Formula, Space group, Functional, Remark, Result
ZnB2O4, C2/c, r²SCAN, -, isochoric heat capacity (50 K) 9.8 J/(mol K); isochoric heat capacity (100 K) 28.7 J/(mol K); isochoric heat capacity (200 K) 65.1 J/(mol K); isochoric heat capacity (298 K) 95.2 J/(mol K); isochoric heat capacity (600 K) 143.5 J/(mol K); isochoric heat capacity (1000 K) 161.7 J/(mol K)
HfZrFe2, P4/mmm, r²SCAN, -, energy above hull 117 meV/atom; cohesive energy 5.42 eV/atom; states at Fermi level 0.37 per eV per atom; unenhanced Sommerfeld coefficient 3.48 mJ/(mol K²); density 10.04 g/cm³; formation energy with spin-orbit coupling -0.082 eV/atom
PuS6Y5, "C2/m, No. 12", r²SCAN, -, energy above hull 0.0 meV/atom; cohesive energy 5.73 eV/atom; states at Fermi level 0.46 per eV per atom; unenhanced Sommerfeld coefficient 13.0 mJ/(mol K²); density 5.71 g/cm³; formation energy with spin-orbit coupling -2.250 eV/atom
Se8TaV3, "R-3m, No. 166", r2SCAN+rVV10, -, energy above hull 17 meV/atom; cohesive energy 4.61 eV/atom; states at Fermi level 0.37 per eV per atom; unenhanced Sommerfeld coefficient 10.6 mJ/(mol K²); density 6.13 g/cm³; formation energy with spin-orbit coupling -0.878 eV/atom
GaRu2Ti, "P4/mmm, No. 123", r²SCAN, -, energy above hull 15 meV/atom; cohesive energy 5.70 eV/atom; states at Fermi level 0.60 per eV per atom; unenhanced Sommerfeld coefficient 5.68 mJ/(mol K²); density 9.58 g/cm³
RhRuV2, "C2/m, No. 12", r²SCAN, -, energy above hull 5 meV/atom; cohesive energy 5.65 eV/atom; states at Fermi level 0.44 per eV per atom; unenhanced Sommerfeld coefficient 4.20 mJ/(mol K²); density 9.43 g/cm³
Sr2LaIr9, R-3m, r²SCAN, -, energy above hull 50 meV/atom; cohesive energy 6.30 eV/atom; states at Fermi level 0.80 per eV per atom; unenhanced Sommerfeld coefficient 22.6 mJ/(mol K²); density 15.23 g/cm³; formation energy with spin-orbit coupling -0.345 eV/atom
In7Sr11, "Fm-3m, No. 225", r²SCAN, -, isochoric heat capacity (50 K) 292 J/(mol K); isochoric heat capacity (100 K) 398 J/(mol K); isochoric heat capacity (200 K) 436 J/(mol K); isochoric heat capacity (298 K) 443 J/(mol K); isochoric heat capacity (600 K) 448 J/(mol K); isochoric heat capacity (1000 K) 448 J/(mol K)
VRh2, Fmmm, PBEsol+DMFT, -, electronic heat capacity coefficient γ 10.380 mJ/(mol K²)
FeNi4Ti5, "P4/mmm, No. 123", r²SCAN, -, energy above hull 49 meV/atom; cohesive energy 4.99 eV/atom; states at Fermi level 0.80 per eV per atom; unenhanced Sommerfeld coefficient 18.8 mJ/(mol K²); density 6.59 g/cm³
Ba3IrO6Sr, "R-3c, No. 167", r²SCAN, -, isochoric heat capacity (50 K) 60 J/(mol K); isochoric heat capacity (100 K) 128 J/(mol K); isochoric heat capacity (200 K) 206 J/(mol K); isochoric heat capacity (298 K) 238 J/(mol K); isochoric heat capacity (600 K) 264 J/(mol K); isochoric heat capacity (1000 K) 271 J/(mol K)
Pd2AgZn2, P4/mbm, r²SCAN, -, energy above hull 91 meV/atom; cohesive energy 3.19 eV/atom; states at Fermi level 0.26 per eV per atom; unenhanced Sommerfeld coefficient 3.10 mJ/(mol K²); density 9.95 g/cm³
SnTaV, "Cmcm, No. 63", r²SCAN, -, energy above hull 79 meV/atom; cohesive energy 5.34 eV/atom; states at Fermi level 0.58 per eV per atom; unenhanced Sommerfeld coefficient 4.08 mJ/(mol K²); density 10.94 g/cm³; formation energy with spin-orbit coupling -0.045 eV/atom
SrPtGe2Si, I4mm, r²SCAN, -, energy above hull 32 meV/atom; cohesive energy 4.64 eV/atom; states at Fermi level 0.31 per eV per atom; unenhanced Sommerfeld coefficient 3.65 mJ/(mol K²); density 7.64 g/cm³; formation energy with spin-orbit coupling -0.653 eV/atom
"melt-quenched amorphous Al–Si–Ba–O (22 at.% Al, 13.3 at.% Si, 2.7 at.% Ba and 62.1 at.% O)", -, r2SCAN+rVV10, a learned potential made the glass, vibrational entropy at 300 K 1.78 k_B per atom; zero-point energy 93.7 meV/atom
NbS8Zr3, "R-3m, No. 166", PBEsol+DMFT, -, electronic heat capacity coefficient γ 13.40 mJ/(mol K²)
AgInY6, "I4/mmm, No. 139", r²SCAN, -, energy above hull 41 meV/atom; cohesive energy 3.98 eV/atom; states at Fermi level 0.53 per eV per atom; unenhanced Sommerfeld coefficient 9.92 mJ/(mol K²); density 5.35 g/cm³
BaN4SrTi2, "P4mm, No. 99", r²SCAN, -, vibrational entropy (50 K) 13.6 J/(mol K); vibrational entropy (100 K) 48.8 J/(mol K); vibrational entropy (200 K) 116.8 J/(mol K); vibrational entropy (298 K) 173.6 J/(mol K); vibrational entropy (600 K) 295.2 J/(mol K); vibrational entropy (1000 K) 392.8 J/(mol K)
NiRuY2Zn, "Imm2, No. 44", r²SCAN, -, energy above hull 0.0 meV/atom; cohesive energy 4.55 eV/atom; states at Fermi level 0.65 per eV per atom; unenhanced Sommerfeld coefficient 7.60 mJ/(mol K²); density 7.01 g/cm³
"melt-quenched amorphous Si–Y–Ca–O–N (30 at.% Si, 6.1 at.% Y, 4.5 at.% Ca, 30.9 at.% O and 28.5 at.% N)", -, r2SCAN+rVV10, a learned potential made the glass, vibrational entropy at 300 K 1.68 k_B per atom; zero-point energy 97.3 meV/atom
Bi2Pd4Sr3, "C2/m, No. 12", r2SCAN+rVV10, -, energy above hull 60 meV/atom; cohesive energy 3.90 eV/atom; states at Fermi level 0.20 per eV per atom; unenhanced Sommerfeld coefficient 4.23 mJ/(mol K²); density 7.99 g/cm³; formation energy with spin-orbit coupling -0.684 eV/atom
Al7Ba3Mg2, "R-3m, No. 166", r²SCAN, -, energy above hull 40 meV/atom; cohesive energy 3.10 eV/atom; states at Fermi level 0.43 per eV per atom; unenhanced Sommerfeld coefficient 12.1 mJ/(mol K²); density 3.62 g/cm³
GaSnTi4, "C2/m, No. 12", r²SCAN, -, energy above hull 72 meV/atom; cohesive energy 4.50 eV/atom; states at Fermi level 0.57 per eV per atom; unenhanced Sommerfeld coefficient 7.98 mJ/(mol K²); density 6.12 g/cm³; formation energy with spin-orbit coupling -0.365 eV/atom
Hf2Mo, "C2/m, No. 12", PBEsol+DMFT, -, electronic heat capacity coefficient γ 10.395 mJ/(mol K²)